{"compound": "Na2Cu(OH)4", "space_group": "Pna21", "method": "r2SCAN", "isochoric specific heat at 298 K [J/(g K)]": 0.997}